Calculations on substitutional nitrogen on the oxygen site neighboring substitutional fluorine on the oxygen site in indium gallium zinc oxide (InGaZnO4) [P2/m, #10] (chemically ordered alloy) with HSE06 yield a binding energy (positive if they attract) (Fermi level at mid-gap) of 0.04 eV, a binding energy (positive if they attract) (Fermi level at the conduction band's bottom) of 0.62 eV and a binding energy (positive if they attract) (between neutral defects) of 1.48 eV.